Calculated properties

| formula | space group | case | theory | highest power factor over relaxation time (300 K) [×10¹⁰ W/(m K² s)] | highest power factor over relaxation time (600 K) [×10¹⁰ W/(m K² s)] | highest power factor over relaxation time (900 K) [×10¹⁰ W/(m K² s)] |
|---|---|---|---|---|---|---|
| BaIn2As2 | P2/m | electrons | HSE06 with spin–orbit coupling | 2.5 | 11 | 27 |